Simulation summary

Au₅InGa intermetallic in P4/mmm, No. 123 was studied in r2SCAN, where its cell volume (7 atoms) equals 130.5 Å³ and its volume per atom equals 18.64 Å³.

Within PBE, Br₃Cl₃K₂Re in R3m, No. 160 is found to have a unit cell volume (hexagonal axes, 27 atoms) of 842.2 Å³ and a volume per atom of 31.19 Å³.

RbB4CN3 in P-6m2 was studied in r²SCAN+rVV10, where its cell volume V equals 133.6 Å³ and its number of formula units Z equals 1.

Within PBEsol, PtNiGa₂ intermetallic in P4/mmm, No. 123 is found to have a conventional cell volume (Z = 1) of 53.49 Å³.

Within PET-OMat-S (machine-learned potential), CrMoN₂ (chromium molybdenum nitride) in P-3m1, No. 164 is found to have a volume of the conventional unit cell of 37.01 Å³ and a number of atoms in the cell of 4.

BaSrLa₂F₁₀ (barium strontium lanthanum fluoride) in C2, No. 5 was studied in BEEF-vdW, where its unit cell volume equals 470.1 Å³ and its number of atoms in the cell equals 28.

HfZrFe₄ intermetallic in P-3m1, No. 164 was studied in PBEsol, where its unit cell volume equals 163.9 Å³ and its number of atoms in the cell equals 12.

AlBMgO₄ in Pnma, No. 62 was studied in r²SCAN+rVV10, where its conventional cell volume equals 239.7 Å³ and its number of atoms in the cell equals 28.

Pb3CdS4 in R-3m was studied in PBEsol, where its unit-cell volume (hexagonal axes) equals 578.2 Å³, its number of formula units Z equals 3 and its volume per atom equals 24.09 Å³.

Within r²SCAN+rVV10, ZrNiGe2Si2 in C2 is found to have a volume of the conventional unit cell of 187.2 Å³ and a number of atoms in the cell of 12.

FeB-type TiSi in Pnma was studied in PBEsol, where its volume of the unit cell (Z = 4) equals 116.0 Å³.

RuRh3 in Pm-3m was studied in PBEsol, where its unit cell volume equals 53.79 Å³ and its number of formula units Z equals 1.